{"compound": "SnBiSbS4", "space_group": "R3m, rhombohedral", "method": "r2SCAN+rVV10", "unit cell volume (hexagonal axes, Z = 3) [Å³]": 521.7, "volume per atom [Å³]": 24.84}
{"compound": "silica (SiO2)", "space_group": "P6222, hexagonal", "method": "PBEsol+D3(BJ)", "unit cell volume [Å³]": 123.3, "number of atoms in the cell": 9}